## L10 CuNi
DFT-PBEsol results
bulk modulus B0: 197 GPa

## bcc Ba
DFT (r2SCAN) results
crystal density: 3.51 g/cc
experimental value: density = 3.6 g/cm³ (bcc, 293 K)